Calculated properties

formula	space group	theory	result
CsCu3K2P2	R-3m	r2SCAN+rVV10	NN Cu–P separation 2.23 Å; NN K–P separation 3.31 Å; NN Cs–K separation 3.64 Å
Sr2Mn2CmO7	I4/mmm	r2SCAN+U	NN Mn–O separation 1.91 Å; NN Sr–O separation 2.47 Å; Cm–O nearest-neighbor distance 2.63 Å